First-principles data

| crystal | space group | system | theory | greatest distance moved by any host atom [Å] |
|---|---|---|---|---|
| Nb2Mo3 | R-3m | neutral boron interstitial, 35-atom cell | r²SCAN | 0.377 |